Calculated properties

| formula | space group | case | method | result |
|---|---|---|---|---|
| SnPbInI7 | Cm | - | LDA | calculated bandgap energy 1.27 eV |
| Ti₅Si₂.₂₅Ga₀.₇₅ | P6₃/mcm, no. 193 | random solid solution | r2SCAN | mixing energy -2.3 meV/atom; symmetric Margules parameter W -0.033 eV per shared site; net magnetic spin moment μ_spin 0.00 μB per atom; mass density 4.72 g cm⁻³; relative excess volume V^E/V_Vegard 0.0 % |